Calculated properties

Mg3Nb6O11 (P-3m1), As substituting for O (next to 1 Mg and 3 Nb), 1 in 22; r²SCAN; lattice constant a: 6.098 Å; lattice constant c: 7.604 Å; mean distance from the doped site to its 4 nearest neighbours: 2.498 Å; change in volume per atom: 3.491 %
IrCoPt (I4mm), Ni atom occupying an Ir lattice site, 1 in every 18 substituted; r²SCAN; lattice constant a: 2.695 Å; lattice constant c: 11.17 Å; mean distance from the doped site to its 12 nearest neighbours: 2.651 Å; change in volume per atom: -0.409 %
Al7P6Sb (Cm), at 0.5 GPa; r²SCAN; lattice constant a: 13.03 Å; lattice constant b: 3.931 Å; lattice constant c: 11.79 Å; density: 2.745 g/cm³; mean distance to the nearest neighbour: 2.382 Å; shortest distance from Sb to its first shell of neighbours: 2.581 Å
LaOsSi3 (I4mm); r²SCAN; lattice constant a: 4.283 Å; lattice constant c: 10.01 Å; density: 7.479 g/cm³; mean distance to the nearest neighbour: 2.522 Å; shortest distance from Os to its first shell of neighbours: 2.357 Å; longest distance from Os to its first shell of neighbours: 2.385 Å
D019 WCo3, non-spin-polarized; GGA-PBEsol; lattice constant a: 5.043 Å; lattice constant c: 4.037 Å; density: 13.47 g/cm³; mean distance to the nearest neighbour: 2.459 Å [experiment: WCo3 (DO19, P63/mmc): a = 5.12, c = 4.12 Å]
Pb2V2O5(SeO3)2 (P-1); r2SCANh; lattice constant a: 6.859 Å; lattice constant b: 7.178 Å; lattice constant c: 9.850 Å; cell angle α: 96.70 degrees; cell angle β: 93.66 degrees; cell angle γ: 95.66 degrees
ordered GaAsSe1.5Te1.5 (P2/m), under uniaxial strain of +0.5% in the [010] direction; r²SCAN; lattice constant a: 6.728 Å; lattice constant b: 3.930 Å; lattice constant c: 10.06 Å; density: 5.808 g/cm³; mean distance to the nearest neighbour: 2.668 Å; shortest distance from Te to its first shell of neighbours: 2.710 Å
S (C2/m), at 8 GPa; r2SCAN+D3(BJ); lattice constant a: 9.928 Å; lattice constant b: 6.666 Å; lattice constant c: 4.854 Å; density: 2.890 g/cm³; mean distance to the nearest neighbour: 1.860 Å; shortest distance from S to its first shell of neighbours: 1.858 Å [experiment: S (rhombic α, Fddd) at ambient pressure: density 2.07 g/cm³ (293 K)]